Simulation summary

formula & method & valence offset (film less substrate) [eV] & conduction offset (film less substrate) [eV] \\
\hline
K3OI(100)/cubic ZrO2(110) stack & r2SCAN+rVV10 with HSE06 band edges & 0.42 & -2.22 \\
R-3m KYS2(10-14) on F-43m InP(110) & r2SCAN+rVV10 with HSE06 band edges & -1.41 & 0.462 \\
cubic CdSe(110)/InTaO4(110) stack & r2SCAN+rVV10 with HSE06 band edges & 1.96 & -2.01 \\
AlSb(110)/CaMg2Sb2(10-11) stack & r2SCAN+rVV10 with HSE06 band edges & -0.15 & 0.23 \\
MgWO4(010)/TeO3(10-11) stack & r2SCAN+rVV10 with HSE06 band edges & 0.800 & 2.47 \\
P63/mmc SrCuAs(0001) on P3121 Se(10-10) & r2SCAN+rVV10 with HSE06 band edges & 0.478 & -0.573 \\
CaO(100)/BaMg2Bi2(10-11) stack & r2SCAN+rVV10 with HSE06 band edges & -3.43 & 1.31 \\
cubic CdS(110)/ThOS(001) stack & r2SCAN+rVV10 with HSE06 band edges & 0.08 & 0.35 \\